Computed values

Calculations on Ni2SnSb (001) (Pmmn) (13.5 Å thick film) with r²SCAN (remark: doubtful) yield a work function of 4.48 eV.
Calculations on Zr4ZnIn (100) (C2/m) (14.6 Å thick film) with r²SCAN yield a work function of 3.66 eV.
Calculations on MgAu2O4 (121) (I41/a) with r²SCAN yield a work function of 6.36 eV.
Calculations on RhBi2 (001) (P21/c) (terminated by Bi over Bi and Rh) with r²SCAN yield a work function of 4.32 eV.
With r²SCAN, we obtain for Ti2Sn (001) (Cmcm) (8.9 Å thick film) a work function of 4.21 eV.
With r²SCAN, we obtain for La2Ni7 (0001) (R-3m) (terminated by Ni over La) a work function of 3.25 eV.
Calculations on the (01-11) face of V2C (vanadium hemicarbide) (P-3m1) (terminated by V over C) with r²SCAN yield a work function of 4.70 eV.
With r²SCAN, we obtain for the (101) surface of Hf2Si (Fddd) a work function of 4.19 eV.
Calculations on the (0001) face of Fe (elemental iron) (R-3m) (13.5 Å thick film) with GGA-PBEsol yield a work function of 5.32 eV. In the lab, Fe (α) shows a work function of 4.5 eV (polycrystal, from Richardson plot, thermionic emission).
With r²SCAN, we obtain for Sc3Se2S2 (001) (C2/m) a work function of 4.28 eV.
With HSE, we obtain for Gd2Tl (11-20) (P63/mmc) (5.4 Å thick film) a work function of 3.25 eV.
Calculations on Ir2Rh (001) (Immm) (8.1 Å thick film) with r2SCAN+SOC yield a work function of 4.80 eV.
Calculations on a sheet of Ti2PSe2 (two layers, turned 180°, Se over P) with LDA (remark: doubtful) yield a work function of 5.58 eV.
With r²SCAN, we obtain for the (11-20) surface of Li3Pd2Be13 (P-6m2) a work function of 3.77 eV.
Calculations on InAuAs2 (010) (C2/m) (7.4 Å thick film) with optB86b-vdW yield a work function of 4.68 eV.
Calculations on TbFe2Si2 (101) (I4/mmm) (terminated by Fe over Si) with r²SCAN yield a work function of 4.44 eV.